Simulation summary

rock-salt SnAs (space group Fm-3m) by DFT-r2SCAN → pressure derivative of the highest mode frequency 7.4 cm-1/GPa, Grüneisen constant of the highest-frequency vibration 6.50, minimum mode Grüneisen parameter for frequencies at or above 50 cm-1 6.5, bulk modulus of elasticity 72 GPa
CaScIn6 (space group P4/mmm) by TPSS → density of states N(E) averaged over approximately EF ± 0.2 eV 0.546 states/eV per atom
LaZn4 (space group I4/mmm) by DFT-r2SCAN → imaginary part of the dielectric constant due to interband transitions at 3 eV 7.3, imaginary part of the dielectric constant due to interband transitions at 5 eV 7.9
Ta2Be (space group I4/mcm) by DFT-r2SCAN → N_5d(EF) of Ta in states/(eV·Ta atom) 0.65
Ta3W5 (space group Cmmm) by DFT-PBEsol → density of states N(E) averaged over approximately EF ± 0.2 eV 0.467 states/eV per atom, GH 112.2 GPa, E_VRH 296.8 GPa, ν_VRH 0.323, polycrystalline longitudinal sound velocity 4.796 km s⁻¹, S-wave velocity of the polycrystalline material 2.453 km s⁻¹
Sn3Bi (space group Fm-3m) by r²SCAN+rVV10 → Sn 5s electron count per atom (filled states) 1.7, occupied Sn 5s band centre relative to EF -6.57 eV, Sn 5p electron count per atom (filled states) 2.3, occupied Sn 5p band centre relative to EF -3.16 eV, Bi 6s electron count per atom (filled states) 1.9, occupied Bi 6s band centre relative to EF -10.84 eV
Li8Pb3 (space group R-3m) by r²SCAN + spin-orbit coupling (remark: The undoped crystal's own electrons and holes change the coefficient by 10 μV/K or more up to 10²⁰ per cm³ at 300 K, up to 10²¹ at 600 K and up to 10²¹ at 900 K, and the second set's often at heavier doping and lower temperature too. Those values hang on the overlap, and on giving electrons and holes the same relaxation time. r2SCAN can close a real gap. HSE06 gives these bands no gap) → intrinsic thermopower at room temperature 2 uV/K, intrinsic thermopower at 600 K 4 uV/K, intrinsic thermopower at 900 K 6 uV/K
BaZn2O3 (space group Immm), interstitial H by r²SCAN with HSE06 band edges → (+/-) thermodynamic transition level above the valence band edge 2.85 eV, (+/-) thermodynamic transition level below the conduction band edge 0.31 eV
glassy Si32.7Y9.2O15.7N42.4 by r²SCAN+rVV10 (remark: a learned potential made the glass) → cv (harmonic, 500 K) 0.771 J/(g K), cv (harmonic, 600 K) 0.820 J/(g K)
CaCoZn3 (space group Cmcm) by DFT-r2SCAN → shear modulus of elasticity 27.1 GPa, elastic modulus 71.9 GPa, Poisson coefficient 0.33, density 5.78 g cm⁻³, modulus of hydrostatic compression 66.6 GPa, universal elastic anisotropy (AU) 1.3
thallic fluoride (TlF3) (space group Pnma), at 300 K by DFT-r2SCAN → frequency ω at which the normalized cumulative κL reaches 50% 49 cm⁻¹, frequency ω at which the normalized cumulative κL reaches 90% 208 cm⁻¹
Ba2AuHfSe5 (space group Cmc21) by r²SCAN+rVV10 → bulk modulus K 43 GPa